Simulation summary

## Co2DyB2 (I4/mmm, tetragonal)
r²SCAN results
conventional cell volume (Z = 2): 116.4 Å³